DFT results

r2SCAN predicts that A-site-ordered perovskite YMn3Al4O12 has a conventional cell volume (40 atoms) of 368.0 Å³.